Calculated properties

crystal & symmetry & method & result \\
\hline
Bi2ZnFeO6 & P4mm & r²SCAN+U & distance to the convex hull 101 meV atom⁻¹; N(E$_{F}$) 0.06 per eV per atom; bare Sommerfeld coefficient 1.5 mJ/(mol K²); ρ$_{calc}$ 8.16 g/cm^3; heat of formation with spin-orbit effects included -1.281 eV/atom \\
BaPdSn2 & R-3m & r2SCAN & distance to the convex hull 11 meV atom⁻¹; atomization energy per atom 3.90 eV/atom; N(E$_{F}$) 0.36 per eV per atom; bare Sommerfeld coefficient 3.36 mJ/(mol K²); ρ$_{calc}$ 6.94 g/cm^3; heat of formation with spin-orbit effects included -0.735 eV/atom \\
La$_{2}$NSnSr & P4/mmm, #123 & r²SCAN+rVV10 & distance to the convex hull 24 meV atom⁻¹; atomization energy per atom 4.85 eV/atom; N(E$_{F}$) 0.44 per eV per atom; bare Sommerfeld coefficient 5.25 mJ/(mol K²); ρ$_{calc}$ 6.18 g/cm^3; heat of formation with spin-orbit effects included -1.120 eV/atom \\
Au13Al5 & C2/m & r2SCAN & distance to the convex hull 52 meV atom⁻¹; atomization energy per atom 3.70 eV/atom; N(E$_{F}$) 0.26 per eV per atom; bare Sommerfeld coefficient 11.2 mJ/(mol K²); ρ$_{calc}$ 14.73 g/cm^3; heat of formation with spin-orbit effects included -0.239 eV/atom \\
B$_{2}$FeNi$_{3}$ & Fmm2, #42 & r2SCAN & distance to the convex hull 49 meV atom⁻¹; atomization energy per atom 5.40 eV/atom; N(E$_{F}$) 0.60 per eV per atom; bare Sommerfeld coefficient 8.46 mJ/(mol K²); ρ$_{calc}$ 8.04 g/cm^3 \\
Ni$_{3}$Pt$_{12}$W & P4/mmm, #123 & r2SCAN & distance to the convex hull 40 meV atom⁻¹; atomization energy per atom 5.76 eV/atom; N(E$_{F}$) 1.00 per eV per atom; bare Sommerfeld coefficient 37.9 mJ/(mol K²); ρ$_{calc}$ 19.26 g/cm^3; heat of formation with spin-orbit effects included -0.121 eV/atom \\
Al$_{9}$GaMg$_{2}$ & P4/mmm, #123 & r2SCAN & distance to the convex hull 68 meV atom⁻¹; atomization energy per atom 3.19 eV/atom; N(E$_{F}$) 0.36 per eV per atom; bare Sommerfeld coefficient 10.1 mJ/(mol K²); ρ$_{calc}$ 2.95 g/cm^3 \\
Zr2Co2Al & P4/mbm & r2SCAN & distance to the convex hull 81 meV atom⁻¹; atomization energy per atom 5.25 eV/atom; N(E$_{F}$) 0.79 per eV per atom; bare Sommerfeld coefficient 9.30 mJ/(mol K²); ρ$_{calc}$ 6.62 g/cm^3 \\
CaWB4 & Pbam & r2SCAN & distance to the convex hull 49 meV atom⁻¹; atomization energy per atom 6.18 eV/atom; N(E$_{F}$) 0.08 per eV per atom; bare Sommerfeld coefficient 1.14 mJ/(mol K²); ρ$_{calc}$ 7.02 g/cm^3; heat of formation with spin-orbit effects included -0.368 eV/atom \\
Ir$_{2}$MgZn & C2/m, #12 & r2SCAN & distance to the convex hull 92 meV atom⁻¹; atomization energy per atom 4.61 eV/atom; N(E$_{F}$) 0.36 per eV per atom; bare Sommerfeld coefficient 3.40 mJ/(mol K²); ρ$_{calc}$ 13.61 g/cm^3; heat of formation with spin-orbit effects included -0.250 eV/atom \\
Ru$_{2}$Sc & Fd-3m, #227 & r2SCAN & distance to the convex hull 45 meV atom⁻¹; atomization energy per atom 5.90 eV/atom; N(E$_{F}$) 0.80 per eV per atom; bare Sommerfeld coefficient 5.64 mJ/(mol K²); ρ$_{calc}$ 8.46 g/cm^3 \\
SrAg2In & Pnma & r2SCAN & distance to the convex hull 41 meV atom⁻¹; atomization energy per atom 2.80 eV/atom; N(E$_{F}$) 0.33 per eV per atom; bare Sommerfeld coefficient 3.12 mJ/(mol K²); ρ$_{calc}$ 6.86 g/cm^3 \\
CaGeZn & Pnma, #62 & r2SCAN & distance to the convex hull 29 meV atom⁻¹; atomization energy per atom 3.07 eV/atom; N(E$_{F}$) 0.11 per eV per atom; bare Sommerfeld coefficient 0.81 mJ/(mol K²); ρ$_{calc}$ 4.85 g/cm^3 \\
Ca3Ag3SbP2 & P-62m & r2SCAN & distance to the convex hull 5 meV atom⁻¹; atomization energy per atom 3.54 eV/atom; N(E$_{F}$) 0.003 per eV per atom; bare Sommerfeld coefficient 0.063 mJ/(mol K²); ρ$_{calc}$ 5.39 g/cm^3; heat of formation with spin-orbit effects included -0.849 eV/atom \\
Ag$_{2}$Al$_{6}$Cu & Immm, #71 & r2SCAN & distance to the convex hull 18 meV atom⁻¹; atomization energy per atom 3.54 eV/atom; N(E$_{F}$) 0.28 per eV per atom; bare Sommerfeld coefficient 5.85 mJ/(mol K²); ρ$_{calc}$ 4.65 g/cm^3 \\
MgZr2Au & P4mm & r2SCAN & distance to the convex hull 56 meV atom⁻¹; atomization energy per atom 4.47 eV/atom; N(E$_{F}$) 0.40 per eV per atom; bare Sommerfeld coefficient 3.76 mJ/(mol K²); ρ$_{calc}$ 7.94 g/cm^3; heat of formation with spin-orbit effects included -0.349 eV/atom \\
Mg$_{4}$Pt$_{3}$Rh & P4/mmm, #123 & r2SCAN & distance to the convex hull 24 meV atom⁻¹; atomization energy per atom 4.47 eV/atom; N(E$_{F}$) 0.28 per eV per atom; bare Sommerfeld coefficient 5.36 mJ/(mol K²); ρ$_{calc}$ 10.73 g/cm^3; heat of formation with spin-orbit effects included -0.772 eV/atom \\
AuBa$_{2}$GaN & P2$_{1}$/m, #11 & r²SCAN+rVV10 & distance to the convex hull 57 meV atom⁻¹; atomization energy per atom 3.91 eV/atom; N(E$_{F}$) 0.40 per eV per atom; bare Sommerfeld coefficient 4.70 mJ/(mol K²); ρ$_{calc}$ 7.03 g/cm^3; heat of formation with spin-orbit effects included -0.693 eV/atom \\
ScIrGa2 & Cmcm & r2SCAN & distance to the convex hull 27 meV atom⁻¹; atomization energy per atom 5.00 eV/atom; N(E$_{F}$) 0.55 per eV per atom; bare Sommerfeld coefficient 5.12 mJ/(mol K²); ρ$_{calc}$ 9.35 g/cm^3; heat of formation with spin-orbit effects included -0.789 eV/atom \\
ScCrC2 & P63/mmc & r2SCAN & distance to the convex hull 1 meV atom⁻¹; atomization energy per atom 6.07 eV/atom; N(E$_{F}$) 0.37 per eV per atom; bare Sommerfeld coefficient 3.48 mJ/(mol K²); ρ$_{calc}$ 4.83 g/cm^3 \\
MnNi7 & Fm-3m & r2SCAN & distance to the convex hull 17 meV atom⁻¹; atomization energy per atom 4.56 eV/atom; N(E$_{F}$) 0.92 per eV per atom; bare Sommerfeld coefficient 17.28 mJ/(mol K²); ρ$_{calc}$ 8.92 g/cm^3 \\
GaNiV & P6$_{3}$/mmc, #194 & r2SCAN & distance to the convex hull 0.0 meV atom⁻¹; atomization energy per atom 4.40 eV/atom; N(E$_{F}$) 0.57 per eV per atom; bare Sommerfeld coefficient 4.02 mJ/(mol K²); ρ$_{calc}$ 7.75 g/cm^3 \\
Pb$_{8}$Te & I4/mmm, #139 & r2SCAN & distance to the convex hull 105 meV atom⁻¹; atomization energy per atom 2.76 eV/atom; N(E$_{F}$) 0.53 per eV per atom; bare Sommerfeld coefficient 11.16 mJ/(mol K²); ρ$_{calc}$ 10.56 g/cm^3; heat of formation with spin-orbit effects included -0.005 eV/atom \\
MgPdAg2 & P4/mmm & r2SCAN & distance to the convex hull 41 meV atom⁻¹; atomization energy per atom 3.21 eV/atom; N(E$_{F}$) 0.24 per eV per atom; bare Sommerfeld coefficient 2.24 mJ/(mol K²); ρ$_{calc}$ 8.75 g/cm^3 \\